| Crystal | Space group | Method | Remark | Result |
|---|---|---|---|---|
| Re2S3Se | P3m1 | LDA | - | magnetic moment 0.00 μB/formula unit |
| PuSe₂ | P4/nmm | r2SCAN | - | magnetic moment 4.99 μB per formula unit |
| BaIn₂Te₄ | Cccm | r2SCAN+rVV10 | - | magnetic moment per formula unit 0.00 μB |
| OsCu2Be3 | P4/mmm | r2SCAN | - | total spin moment 0.00 μB per formula unit |
| LiNi₂O₂F | P4/nmm | PBE+U | - | total magnetic moment 0.00 μB/formula unit |
| ZnSnBi2 | I-42d | r2SCAN | - | total spin moment per formula unit 0.00 μB |
| PtCo₅Al₆ | Cmmm | PBEsol | - | total magnetic moment 1.44 μB per formula unit |
| Ni₃GeS₅ | R3̄m | r2SCAN+rVV10 | the magnetic order is undecided | magnetic moment 0.00 μB per formula unit |
| Li₄Np₃VSe₈ | R3̄m | r2SCAN | - | total spin moment per formula unit 14.00 μB |
| Cr₅P₄I₄ | P3m1 | PBEsol | another spin order may be lower | total magnetic moment per formula unit 12.55 μB |
| SmTe | Fm3̄m | r2SCAN | other calculations of this phase find no net moment | net magnetic moment 5.90 μB per formula unit |
| Ni₃GeO₅ | R3̄m | r2SCAN+U | the magnetic order is undecided | magnetic moment per formula unit 0.50 μB |
| MnZnP₂O₇ | C2 | PBEsol | another spin order may be lower | magnetic moment per formula unit 5.00 μB |
| HfZrO₂Se₂ | R3 | r2SCAN | - | magnetic moment per formula unit 0.00 μB |
| Re₆OsPd | P6̄m2 | r2SCAN | - | total magnetic moment 0.00 μB per formula unit |
| TiCoPt₂Al₂ | Amm2 | PBEsol | - | magnetic moment per formula unit 0.00 μB |